Calculated properties

At the HSE06 with spin–orbit coupling level, holes in the valence band of Ag$_{3}$(PF$_{6}$)F$_{2}$ in C222 (remark: The holes are so heavy that they may hop rather than move in bands, which the calculation assumes) shows a maximum power factor divided by relaxation time at 300 K of 9.1 ×10¹⁰ W/(m K² s), a maximum power factor divided by relaxation time at 600 K of 11 ×10¹⁰ W/(m K² s) and a maximum power factor divided by relaxation time at 900 K of 10 ×10¹⁰ W/(m K² s).
At the HSE06 with spin–orbit coupling level, holes in the valence band of Ba$_{2}$Al$_{2}$O$_{5}$ in Imma shows a maximum power factor divided by relaxation time at 300 K of 26 ×10¹⁰ W/(m K² s), a maximum power factor divided by relaxation time at 600 K of 39 ×10¹⁰ W/(m K² s) and a maximum power factor divided by relaxation time at 900 K of 41 ×10¹⁰ W/(m K² s).
At the r2SCAN with spin–orbit coupling level, mobile electrons in monazite-type anhydrous calcium sulfate shows a maximum power factor divided by relaxation time at 300 K of 2.9 ×10¹⁰ W/(m K² s), a maximum power factor divided by relaxation time at 600 K of 8.4 ×10¹⁰ W/(m K² s) and a maximum power factor divided by relaxation time at 900 K of 14 ×10¹⁰ W/(m K² s).
At the r2SCAN with spin–orbit coupling level, holes in HfSe2 in R-3m (remark: The undoped crystal's own electrons and holes change the coefficient by 10 μV/K or more up to 10¹⁸ per cm³ at 600 K and up to 10¹⁹ at 900 K, and the second set's often at heavier doping and lower temperature too. Those values hang on the gap, and on giving electrons and holes the same relaxation time. r2SCAN usually makes a gap too narrow. HSE06 gives these bands a gap of 0.83 eV) shows a maximum power factor divided by relaxation time at 300 K of 5.8 ×10¹⁰ W/(m K² s), a maximum power factor divided by relaxation time at 600 K of 18 ×10¹⁰ W/(m K² s) and a maximum power factor divided by relaxation time at 900 K of 32 ×10¹⁰ W/(m K² s).
At the r2SCAN with spin–orbit coupling level, holes in the valence band of Ga$_{4}$AsP$_{3}$ in P$\bar{4}$3m shows a peak relaxation-time-normalized power factor at 300 K with S at least 100 μV K⁻¹ in absolute value of 11 ×10¹⁰ W/(m K² s).
According to r2SCAN with spin–orbit coupling, holes in Cu2MoTe4 in I-42m (remark: The undoped crystal's own electrons and holes change the coefficient by 10 μV/K or more up to 10¹⁹ per cm³ at 600 K and up to 10²⁰ at 900 K, and the second set's often at heavier doping and lower temperature too. Those values hang on the gap, and on giving electrons and holes the same relaxation time. r2SCAN usually makes a gap too narrow. HSE06 gives these bands a gap of 0.71 eV) has a peak relaxation-time-normalized power factor at 600 K with S at least 100 μV K⁻¹ in absolute value of 20 ×10¹⁰ W/(m K² s).
According to HSE06 with spin–orbit coupling, holes in the valence band of monoclinic hafnium(IV) oxide in P2$_{1}$/c has a maximum power factor divided by relaxation time at 300 K of 15 ×10¹⁰ W/(m K² s), a maximum power factor divided by relaxation time at 600 K of 29 ×10¹⁰ W/(m K² s) and a maximum power factor divided by relaxation time at 900 K of 41 ×10¹⁰ W/(m K² s).
According to r2SCAN with spin–orbit coupling, mobile electrons in SrCd$_{2}$P$_{2}$ in P$\bar{3}$m1 has a maximum power factor divided by relaxation time at 300 K of 12 ×10¹⁰ W/(m K² s), a maximum power factor divided by relaxation time at 600 K of 39 ×10¹⁰ W/(m K² s) and a maximum power factor divided by relaxation time at 900 K of 72 ×10¹⁰ W/(m K² s).
At the r2SCAN with spin–orbit coupling level, mobile electrons in HgGeS in P3m1 (remark: The undoped crystal's own electrons and holes change the coefficient by 10 μV/K or more up to 10¹⁹ per cm³ at 900 K, and the second set's often at heavier doping and lower temperature too. Those values hang on the gap, and on giving electrons and holes the same relaxation time. r2SCAN usually makes a gap too narrow. HSE06 gives these bands a gap of 0.94 eV) shows a maximum power factor divided by relaxation time at 300 K of 11 ×10¹⁰ W/(m K² s), a maximum power factor divided by relaxation time at 600 K of 29 ×10¹⁰ W/(m K² s) and a maximum power factor divided by relaxation time at 900 K of 61 ×10¹⁰ W/(m K² s).
At the r2SCAN with spin–orbit coupling level, electrons in CdZnSi2As4 in I-4 shows a maximum power factor divided by relaxation time at 300 K of 16 ×10¹⁰ W/(m K² s), a maximum power factor divided by relaxation time at 600 K of 54 ×10¹⁰ W/(m K² s) and a maximum power factor divided by relaxation time at 900 K of 96 ×10¹⁰ W/(m K² s).
According to HSE06 with spin–orbit coupling, holes in the valence band of NaInCr$_{2}$O$_{8}$·2H$_{2}$O in C2/m has a maximum power factor divided by relaxation time at 300 K of 14 ×10¹⁰ W/(m K² s), a maximum power factor divided by relaxation time at 600 K of 28 ×10¹⁰ W/(m K² s) and a maximum power factor divided by relaxation time at 900 K of 34 ×10¹⁰ W/(m K² s).
At the r2SCAN with spin–orbit coupling level, holes in the valence band of ferroelectric lithium metaniobate in R3c shows a maximum power factor divided by relaxation time at 300 K of 29 ×10¹⁰ W/(m K² s), a maximum power factor divided by relaxation time at 600 K of 38 ×10¹⁰ W/(m K² s) and a maximum power factor divided by relaxation time at 900 K of 41 ×10¹⁰ W/(m K² s).
At the r2SCAN with spin–orbit coupling level, mobile electrons in AgZn$_{2}$GaO$_{4}$ in I$\bar{4}$2m (remark: The undoped crystal's own electrons and holes change the coefficient by 10 μV/K or more up to 10¹⁸ per cm³ at 600 K and up to 10¹⁹ at 900 K, and the second set's often at heavier doping and lower temperature too. Those values hang on the gap, and on giving electrons and holes the same relaxation time. r2SCAN usually makes a gap too narrow. HSE06 gives these bands a gap of 1.60 eV) shows a maximum power factor divided by relaxation time at 300 K of 1.7 ×10¹⁰ W/(m K² s), a maximum power factor divided by relaxation time at 600 K of 4.7 ×10¹⁰ W/(m K² s) and a maximum power factor divided by relaxation time at 900 K of 8.6 ×10¹⁰ W/(m K² s).
According to r2SCAN with spin–orbit coupling, mobile electrons in Ag$_{3}$TaS$_{4}$ in P$\bar{4}$3m has a maximum power factor divided by relaxation time at 300 K of 13 ×10¹⁰ W/(m K² s), a maximum power factor divided by relaxation time at 600 K of 21 ×10¹⁰ W/(m K² s) and a maximum power factor divided by relaxation time at 900 K of 23 ×10¹⁰ W/(m K² s).
At the HSE06 with spin–orbit coupling level, mobile electrons in Ag$_{3}$AsS$_{4}$ (silver tetrathioarsenate) in P$\bar{4}$3n shows a peak relaxation-time-normalized power factor at 300 K with S at least 100 μV K⁻¹ in absolute value of 1.9 ×10¹⁰ W/(m K² s) and a peak relaxation-time-normalized power factor at 600 K with S at least 100 μV K⁻¹ in absolute value of 5.3 ×10¹⁰ W/(m K² s).
According to r2SCAN with spin–orbit coupling, electrons in LuBi3O6 in R-3 has a maximum power factor divided by relaxation time at 300 K of 9.6 ×10¹⁰ W/(m K² s), a maximum power factor divided by relaxation time at 600 K of 15 ×10¹⁰ W/(m K² s) and a maximum power factor divided by relaxation time at 900 K of 18 ×10¹⁰ W/(m K² s).